Computed values

Within r²SCAN with HSE06 band edges, a tellurium antisite on the aluminum site in Al1 O6 Te1 Y1 [P-31c] (remark: further charges may be stable) is found to have a zero-phonon energy for hole capture at a centre of charge +2 of 2.92 eV, a lattice reorganization energy λ (h⁺ capture, initial q = +2) of 1.65 eV, a mean phonon energy E_ph for capture of a hole by the +2 charge state of 71 meV, a Huang–Rhys factor (lower bound) for hole capture in the +2 charge state of 23.3, a classical energy barrier for hole capture by multiphonon emission at charge +2 of 0.24 eV and a luminescence peak if a centre of charge +2 captures a hole radiatively of 1.27 eV. A chlorine substitutional on oxygen in lithiowodginite (LiTa3O8) (8f site, fractional coordinates 0.15, 0.05, 0.06) was studied in r²SCAN with HSE06 band edges, where its zero-phonon energy for hole capture at a centre of charge 0 equals 4.53 eV, its lattice reorganization energy λ (h⁺ capture, initial q = 0) equals 0.73 eV, its mean phonon energy E_ph for capture of a hole by the 0 charge state equals 80 meV, its Huang–Rhys factor (lower bound) for hole capture in the 0 charge state equals 9.0, its classical energy barrier for hole capture by multiphonon emission at charge 0 equals 4.99 eV and its luminescence peak if a centre of charge 0 captures a hole radiatively equals 3.81 eV. A magnesium substitutional on aluminum in Al4 O15 Sc2 Sr6 [C2] (multiplicity 4, Wyckoff letter c, fractional position 0.19, 0.04, 0.76) was studied in r²SCAN with HSE06 band edges (remark: further charges may be stable), where its zero-phonon line energy E_ZPL for capture of an electron by the defect with charge 0 equals 4.39 eV, its relaxation energy for electron capture in charge state 0 equals 1.40 eV, its ⟨ħω⟩ (e⁻ capture, initial q = 0) equals 55 meV, its lower bound on the HR factor for electron capture at charge 0 equals 25.3, its classical electron capture barrier for charge state 0 equals 1.59 eV and its PL peak position for radiative electron capture by the 0 charge state equals 2.99 eV. A fluorine vacancy in C32H22F10N2O6 [P-1] (Wyckoff 2i, at 0.4 0.01 0.69 in direct coordinates) was studied in r²SCAN+rVV10 with HSE06 band edges, where its zero-phonon energy for hole capture at a centre of charge -1 equals 2.01 eV, its lattice reorganization energy λ (h⁺ capture, initial q = -1) equals 0.49 eV, its mean phonon energy E_ph for capture of a hole by the -1 charge state equals 127 meV, its classical energy barrier for hole capture by multiphonon emission at charge -1 equals 1.18 eV, its luminescence peak if a centre of charge -1 captures a hole radiatively equals 1.52 eV and its free-to-bound emission linewidth at room temperature (hole capture in charge state -1) equals 0.59 eV. A niobium substitutional on hafnium in B6 Ca1 Hf1 O18 Sr6 [R-3] was studied in r²SCAN with HSE06 band edges (remark: further charges may be stable), where its zero-phonon energy for hole capture at a centre of charge 0 equals 3.43 eV, its lattice reorganization energy λ (h⁺ capture, initial q = 0) equals 1.20 eV, its mean phonon energy E_ph for capture of a hole by the 0 charge state equals 87 meV, its Huang–Rhys factor (lower bound) for hole capture in the 0 charge state equals 13.8 and its luminescence peak if a centre of charge 0 captures a hole radiatively equals 2.23 eV. Within r²SCAN with HSE06 band edges, S on O's site in In2O(PO4) [P-1] (site 2i at 0.26 0.99 0.04) is found to have a zero-phonon line energy E_ZPL for capture of an electron by the defect with charge +1 of 2.26 eV, a relaxation energy for electron capture in charge state +1 of 0.97 eV, a ⟨ħω⟩ (e⁻ capture, initial q = +1) of 48 meV, a lower bound on the HR factor for electron capture at charge +1 of 20.2, a classical electron capture barrier for charge state +1 of 0.43 eV and a PL peak position for radiative electron capture by the +1 charge state of 1.29 eV. Within r²SCAN+rVV10 with HSE06 band edges, an antimony substitutional on tin in Ba3 S4 Sn1 Te1 [Cmcm] (remark: further charges may be stable) is found to have a zero-phonon energy for hole capture at a centre of charge -1 of 1.52 eV, a lattice reorganization energy λ (h⁺ capture, initial q = -1) of 0.75 eV, a mean phonon energy E_ph for capture of a hole by the -1 charge state of 24 meV, a Huang–Rhys factor (lower bound) for hole capture in the -1 charge state of 31.6, a classical energy barrier for hole capture by multiphonon emission at charge -1 of 0.20 eV and a luminescence peak if a centre of charge -1 captures a hole radiatively of 0.77 eV. Within r²SCAN+rVV10 with HSE06 band edges, a fluorine substitutional on sulfur in low-temperature germanium disulphide [Fdd2] (Wyckoff position 16b at (0.09, 0.27, 0.41)) is found to have a zero-phonon energy for hole capture at a centre of charge 0 of 1.79 eV, a lattice reorganization energy λ (h⁺ capture, initial q = 0) of 0.94 eV, a mean phonon energy E_ph for capture of a hole by the 0 charge state of 23 meV, a Huang–Rhys factor (lower bound) for hole capture in the 0 charge state of 41.1, a classical energy barrier for hole capture by multiphonon emission at charge 0 of 0.19 eV and a luminescence peak if a centre of charge 0 captures a hole radiatively of 0.84 eV. A chlorine substitutional on oxygen in quartz-type boron arsenate [P3_121] (multiplicity 6, Wyckoff letter c, fractional position 0.13, 0.72, 0.29) was studied in r²SCAN with HSE06 band edges, where its zero-phonon energy for hole capture at a centre of charge -1 equals 3.55 eV, its lattice reorganization energy λ (h⁺ capture, initial q = -1) equals 1.65 eV, its mean phonon energy E_ph for capture of a hole by the -1 charge state equals 51 meV, its Huang–Rhys factor (lower bound) for hole capture in the -1 charge state equals 32.7, its classical energy barrier for hole capture by multiphonon emission at charge -1 equals 0.54 eV and its luminescence peak if a centre of charge -1 captures a hole radiatively equals 1.89 eV. Within r²SCAN+rVV10 with HSE06 band edges, a fluorine substitutional on tellurium in Ag1 Al1 Mg2 Te4 [I-42m] is found to have a zero-phonon line energy E_ZPL for capture of an electron by the defect with charge 0 of 1.59 eV, a relaxation energy for electron capture in charge state 0 of 0.52 eV, a ⟨ħω⟩ (e⁻ capture, initial q = 0) of 26 meV, a lower bound on the HR factor for electron capture at charge 0 of 19.9, a classical electron capture barrier for charge state 0 of 0.54 eV and a PL peak position for radiative electron capture by the 0 charge state of 1.06 eV. Interstitial O in MgZnO2 [P3m1] was studied in r²SCAN with HSE06 band edges (remark: further charges may be stable), where its zero-phonon line energy E_ZPL for capture of an electron by the defect with charge +1 equals 2.75 eV, its ⟨ħω⟩ (e⁻ capture, initial q = +1) equals 86 meV and its 300 K emission peak width (FWHM) for capture of a CBM electron by the +1 charge state equals 0.67 eV. Within r²SCAN+rVV10 with HSE06 band edges, an yttrium antisite on the silver site in Ag1 Te2 Y1 [P-42_1m] is found to have a zero-phonon energy for hole capture at a centre of charge +1 of 1.00 eV, a lattice reorganization energy λ (h⁺ capture, initial q = +1) of 0.25 eV, a luminescence peak if a centre of charge +1 captures a hole radiatively of 0.74 eV and a free-to-bound emission linewidth at room temperature (hole capture in charge state +1) of 0.27 eV.